First-principles data

According to SOGGA11, Ge2SiC (P-4m2) has a cell volume of 64.84 Å³ and a number of atoms in the cell of 4.

According to r2SCAN meta-GGA, cubic potassium fluoride (Fm-3m) has a cell volume of 150.4 Å³, a number of atoms in the cell of 8 and a volume per atom of 18.80 Å³.

At the SevenNet-0 (machine-learned potential) level, monoclinic LuGaO3 (Cm) shows a cell volume (20 atoms) of 338.0 Å³.

According to DFT (PBEsol), rhombohedral Ga3YN4 (R3m) has a cell volume (hexagonal axes, 24 atoms) of 308.6 Å³.

At the DFT (PBEsol) level, willemite-II silicon nitride shows a cell volume of 269.2 Å³ and a number of atoms in the cell of 28.

At the DFT (PBEsol) level, cubic LaPd4Hg (F-43m) shows a cell volume (24 atoms) of 436.4 Å³ and a volume per atom of 18.18 Å³.

At the r2SCAN meta-GGA level, orthorhombic potassium lutetium tetrafluoride (Pmma) shows a cell volume of 202.8 Å³, a number of formula units Z of 2 and a volume per atom of 16.90 Å³.

According to r2SCAN meta-GGA, orthorhombic In5Sb3S3 (Pmm2) has a cell volume (Z = 1) of 366.0 Å³.